DFT results

Formula & Space group & Case & Functional & Remark & Result \\
\hline
beryllium telluride & F-43m & hole-type charge carriers & HSE06 + spin-orbit coupling & - & Seebeck coefficient at 300 K and a carrier concentration of 1e+18 cm⁻³ 435 μV K⁻¹; Seebeck coefficient at 300 K and a carrier concentration of 1e+19 cm⁻³ 242 μV K⁻¹; Seebeck coefficient at 300 K and a carrier concentration of 1e+20 cm⁻³ 88 μV K⁻¹; Seebeck coefficient at 300 K and a carrier concentration of 1e+21 cm⁻³ 26 μV K⁻¹ \\
LiB13C2 & Imma & hole-type charge carriers & r²SCAN + spin-orbit coupling & - & Seebeck coefficient at 300 K and a carrier concentration of 1e+18 cm⁻³ 535 μV K⁻¹; Seebeck coefficient at 300 K and a carrier concentration of 1e+19 cm⁻³ 337 μV K⁻¹; Seebeck coefficient at 300 K and a carrier concentration of 1e+20 cm⁻³ 146 μV K⁻¹; Seebeck coefficient at 300 K and a carrier concentration of 1e+21 cm⁻³ 64 μV K⁻¹ \\
SrZnTeO5 & C2/c & free carriers (electrons) & HSE06 + spin-orbit coupling & - & Seebeck coefficient at 300 K and a carrier concentration of 1e+18 cm⁻³ -366 μV K⁻¹; Seebeck coefficient at 300 K and a carrier concentration of 1e+19 cm⁻³ -179 μV K⁻¹; Seebeck coefficient at 300 K and a carrier concentration of 1e+20 cm⁻³ -53 μV K⁻¹ \\
CuPt2S4 & P2/m & electrons & HSE06 + spin-orbit coupling & - & Seebeck coefficient at 300 K and a carrier concentration of 1e+18 cm⁻³ -384 μV K⁻¹; Seebeck coefficient at 300 K and a carrier concentration of 1e+19 cm⁻³ -210 μV K⁻¹; Seebeck coefficient at 300 K and a carrier concentration of 1e+20 cm⁻³ -118 μV K⁻¹; Seebeck coefficient at 300 K and a carrier concentration of 1e+21 cm⁻³ -50 μV K⁻¹ \\
BiCuSe2 & Pnma & free carriers (electrons) & r²SCAN + spin-orbit coupling & The undoped crystal's own electrons and holes change the coefficient by 10 μV/K or more up to 10¹⁹ per cm³ at 600 K and up to 10²⁰ at 900 K, and the second set's often at heavier doping and lower temperature too. Those values hang on the gap, and on giving electrons and holes the same relaxation time. r2SCAN usually makes a gap too narrow & Seebeck coefficient at 300 K and a carrier concentration of 1e+18 cm⁻³ -545 μV K⁻¹; Seebeck coefficient at 300 K and a carrier concentration of 1e+19 cm⁻³ -355 μV K⁻¹; Seebeck coefficient at 300 K and a carrier concentration of 1e+20 cm⁻³ -198 μV K⁻¹; Seebeck coefficient at 300 K and a carrier concentration of 1e+21 cm⁻³ -80 μV K⁻¹ \\
bismuth telluroiodide & P3m1 & hole-type charge carriers & r²SCAN + spin-orbit coupling & The undoped crystal's own electrons and holes change the coefficient by 10 μV/K or more up to 10¹⁹ per cm³ at 600 K and up to 10¹⁹ at 900 K, and the second set's often at heavier doping and lower temperature too. Those values, of which some even have their sign reversed, hang on the gap, and on giving electrons and holes the same relaxation time. r2SCAN usually makes a gap too narrow. HSE06 gives these bands a gap of 0.44 eV & Seebeck coefficient at 300 K and a carrier concentration of 1e+18 cm⁻³ 407 μV K⁻¹; Seebeck coefficient at 300 K and a carrier concentration of 1e+19 cm⁻³ 216 μV K⁻¹; Seebeck coefficient at 300 K and a carrier concentration of 1e+20 cm⁻³ 90 μV K⁻¹; Seebeck coefficient at 300 K and a carrier concentration of 1e+21 cm⁻³ 40 μV K⁻¹ \\
Mg3ZnO4 & Cm & electrons & r²SCAN + spin-orbit coupling & - & Seebeck coefficient at 300 K and a carrier concentration of 1e+18 cm⁻³ -352 μV K⁻¹; Seebeck coefficient at 300 K and a carrier concentration of 1e+19 cm⁻³ -168 μV K⁻¹; Seebeck coefficient at 300 K and a carrier concentration of 1e+20 cm⁻³ -48 μV K⁻¹ \\
Ca5SnTe6 & C2/m & hole-type charge carriers & HSE06 + spin-orbit coupling & - & Seebeck coefficient at 300 K and a carrier concentration of 1e+18 cm⁻³ 608 μV K⁻¹; Seebeck coefficient at 300 K and a carrier concentration of 1e+19 cm⁻³ 411 μV K⁻¹; Seebeck coefficient at 300 K and a carrier concentration of 1e+20 cm⁻³ 226 μV K⁻¹; Seebeck coefficient at 300 K and a carrier concentration of 1e+21 cm⁻³ 83 μV K⁻¹ \\